Calculated properties

According to OFR2, Ti2RuFe2IrZnGa (I212121) has a net spin moment of 0.21 μB per atom.
According to r²SCAN, trigonal N1 O4 Ta3 (P3c1, #158) has a net spin moment of 0.00 μB per atom.
At the r2SCAN+rVV10 level, trigonal Al1 H1 Li1 O1 (P3, #143) shows a net spin moment of 0.00 μB per atom.
At the rVV10 level, a nanosheet of monoclinic S1 Se7 Sn3 V1 (Pm, #6) (thickness of 2 layers) shows a net spin moment of 0.05 μB per atom.
At the r²SCAN level, monoclinic B10 C1 Si3 (Cm, #8) shows a net spin moment of 0.00 μB per atom.
According to r2SCAN+rVV10, wurtzite zinc selenide (P63mc, #186) has a net spin moment of 0.00 μB per atom.